Formula & Space group & Case & Functional & Remark & ΔE_f [eV per atom] & experiment \\
\hline
ordered ZnS0.4Te0.6 & #44 & - & optB88-vdW & doubtful: it includes the strain energy of another functional's geometry & -0.6 & - \\
Mn2Al3 & P4132 & - & r2SCAN & - & -0.2 & Mn2Al3 (phase not stated): formation enthalpy -15.3 kcal/mol, or -0.133 eV/atom (298 K) \\
Zr3CuAl3Si2 & #189 & - & HSE06 & doubtful: it includes the strain energy of another functional's geometry & -0.7 & - \\
ordered In0.5Ga0.5As & #122 & - & LDA & - & -0.3 & - \\
RbLiPbO3 & #11 & - & r2SCAN & - & -1.5 & - \\
AcTi4S8 & #166 & - & r2SCAN & - & -1.8 & - \\
ZnCd5O6 & #157 & - & r2SCAN+rVV10 & - & -1.3 & - \\
Pd6GaSb2 & P-62m & - & r2SCAN & - & -0.5 & - \\
Na2TlRhO4 & #10 & - & r2SCAN & - & -1.3 & - \\
PtAu4Cu5 & #123 & - & LDA & doubtful: it includes the strain energy of another functional's geometry & 0.0 & - \\
HfSn3SSe7 & #156 & - & PET-OMat-S+D3(BJ) (machine-learned potential) & - & -0.6 & - \\
Sr(OH)2·H2O & Pmc21 & - & r2SCAN+rVV10 & - & -1.7 & formation enthalpy -302.3 kcal/mol for Sr(OH)2(H2O) (298 K) \\
MnRh2Ga2Al2 & R-3m & - & r2SCAN & - & -0.7 & - \\
Sc2FeC2 & #12 & - & r2SCAN & - & -0.5 & - \\
Tl2Pt(CN)4 & P21/c & - & r2SCAN & - & 0.1 & - \\
U2Zr & #191 & - & r2SCAN & - & 0.1 & - \\
Sr2PtP & #11 & - & r2SCAN+rVV10 & - & -1.0 & - \\
SrCa5Mg3 & #193 & - & r2SCAN & - & 0.0 & - \\
RuPdGa2 & #225 & - & SCAN & - & -0.4 & - \\
SmYO2(O2) & #8 & - & r2SCAN & - & -3.2 & - \\
Ba3FeTc2O9 & #164 & - & r2SCAN+U & - & -2.5 & - \\
layered perovskite Rb2MgF4 & - & - & HSE06 & - & -3.2 & - \\
CoAl0.733Zr0.267 & #221 & statistically disordered mixed crystal & r2SCAN & - & -0.4 & - \\
Al3W2Mo & #10 & - & PET-OMat-S (machine-learned potential) & - & 0.0 & - \\